Computed values

Calculations on Sr3Pd3Ga in C2/m with r2SCAN yield a volume per atom of 25.6 A^3/atom.
With r2SCAN, we obtain for Li3V5O8 in R-3m, rhombohedral an incompressibility of 156 GPa.
With r2SCAN, we obtain for Pd3PtAu2 in P4/mmm an average Bader charge of Pd of 0.10 e, an average Bader charge of Pt of -0.12 e and an average Bader charge of Au of -0.09 e.
Calculations on a (100) slab of K2WO3(TeO3) in P213, cubic with r2SCAN (remark: perhaps lowered by a distortion) yield a surface energy γ of 0.44 J/m².
With r2SCAN, we obtain for Cu3RuO4 in P-1, triclinic (remark: the magnetic order is undecided) a largest atomic magnetic moment of 1.04 Bohr magnetons, a volume magnetization μ0M of 0.00 T, a modulus of the electron spin polarization P(EF) of 0.00 % and a FM stabilisation energy against the most favourable competing order of -3 meV per magnetic atom.
Calculations on Ca3La3AlGa2Si3 in C2, monoclinic with PBEsol yield a lowest zone-center optical phonon frequency (negative if imaginary) of 89.80 cm-1.
Calculations on n-type carriers in SrCaLaBiO6 in Pc, monoclinic with HSE06+SOC yield a peak relaxation-time-normalized power factor at 300 K of 5.3 ×10¹⁰ W/(m K² s), a peak relaxation-time-normalized power factor at 600 K of 16 ×10¹⁰ W/(m K² s) and a peak relaxation-time-normalized power factor at 900 K of 24 ×10¹⁰ W/(m K² s).
With r²SCAN+U, we obtain for CoTaO4 in P2/c, monoclinic a me* of 2.00 m₀.
With r2SCAN, we obtain for HfTi3P4 in P3m1, trigonal a N(EF) with SOC of 0.37 per eV per atom and an atomization energy per atom with SOC of 5.53 eV per atom.
Calculations on Y6FeSi2S14 in P3, trigonal with r2SCAN yield an elastic constant C15 of 1.1 GPa.
Calculations on Ba2Pd12Sn7 in P-3, trigonal with r2SCAN yield an average Bader charge of Ba of 1.25 e, an average Bader charge of Pd of -0.50 e and an average Bader charge of Sn of 0.49 e.
Calculations on Be2Zn3CdTe6 in P1, triclinic with SevenNet-0 (machine-learned potential) yield a modulus of rigidity (Hill average) of 14.90 GPa, a Hill-averaged Young's modulus of 40.31 GPa, a largest normal-mode wavenumber at the simulation cell's Brillouin-zone center of 423.9 cm-1, a ΔE_mix vs. Cc BeCd2Te3 and Cc BeZn2Te3 of 2.749 meV per atom, a VRH Poisson's ratio of 0.353 and a longitudinal wave velocity of the polycrystalline aggregate of 3.487 km/s.
Calculations on Ti2ZnN MAX phase with r2SCAN yield a mean density of states in a window of roughly ±0.2 eV centred on EF of 0.487 states/eV per atom, a modulus of rigidity (Hill average) of 103.0 GPa, a Hill-averaged Young's modulus of 251.9 GPa, an elastic modulus C11 of 311.9 GPa, an elastic modulus C12 of 72.01 GPa and an elastic modulus C13 of 82.14 GPa.
With r2SCAN, we obtain for La2Ni3ZnGa4 in P-4m2, tetragonal an incompressibility of 100 GPa.
With r2SCAN, we obtain for Mg2Zn11 in Pm-3, cubic a zz component of the Mg electric-field-gradient tensor in its principal axis system of 0.94 ×10²¹ V/m², a Mg-site field-gradient asymmetry parameter of 0.87, a size of the Mg NMR quadrupolar coupling CQ of 4.50 MHz and a highest pure quadrupole resonance frequency of magnesium of 1.22 MHz.
With r2SCAN, we obtain for La2Co4Ge3Sb in P4mm a N(EF) with SOC of 0.52 per eV per atom.
Calculations on Zr6Ta2Ir5Ag3Sn6Ge2 in I-43m, cubic (start: r²SCAN) with GW (G0W0 from r²SCAN) yield a calculated Eg of 1.04 eV.
Calculations on TlCuHfSe3 in Cmcm, orthorhombic with r2SCAN (remark: without LO-TO splitting) yield a maximum zone-center phonon frequency (no LO-TO splitting) of 213 cm-1.
Calculations on Mg on Sc's site in BiScS3 in P21/m (in the growth that favours it most) with r²SCAN+rVV10 with HSE06 band edges yield a ΔHf (EF = E_VBM + Eg/2) of 0.19 eV.
Calculations on Sr2PdAmO6 in P21/c, monoclinic with HSE06 yield a calculated Eg of 1.53 eV.
Calculations on Sc3Ni4Sn2 in P-3m1 with r2SCAN yield an elastic constant C11 of 192 GPa, an elastic constant C12 of 96.7 GPa, an elastic constant C13 of 67.3 GPa, an elastic constant C33 of 215 GPa, an elastic constant C44 of 39.3 GPa and an elastic constant C14 of -14.6 GPa.
Calculations on BaYB12 in P4/mmm with r2SCAN (remark: metallic, and in good metals electrons carry most of the heat) yield a Pugh ratio (K/G) of 1.42, a speed of sound (longitudinal) of 8.90 km/s, a transverse wave speed cT of 5.37 km/s, an average sound velocity of 5.93 km/s, a ΘD of 810 K and a glass limit of κ_lat of 2.3 W/(m·K).
Calculations on Y(CN2)F in P21/m, monoclinic with r2SCAN yield an incompressibility of 94 GPa.
Calculations on Ca3NbPd12 in P4/mmm with r2SCAN yield a plasma frequency ωp of 3.06 eV, an rms Fermi velocity ⟨v_F²⟩^(1/2) of 3.50 ×10⁵ m/s, a ρ0 × λ of 21.7 ×10⁻¹⁶ Ω m², a smallest principal plasma frequency of 3.05 eV, a maximum plasma frequency of 3.10 eV and a figure of merit ρλ along the optimal transport axis of 20.8 ×10⁻¹⁶ Ω m².